First-principles data

r2SCAN predicts that YSc2AlN (P4/mmm) has a principal component of the electric field gradient at the yttrium site of -12.9 ×10²¹ V/m², an EFG asymmetry parameter η at the Y site of 0.00, a principal component of the electric field gradient at the scandium site of -8.01 ×10²¹ V/m², an EFG asymmetry parameter η at the Sc site of 0.01, a magnitude of the Sc quadrupole coupling constant of 42.6 MHz and a highest pure quadrupole resonance frequency of scandium of 9.13 MHz.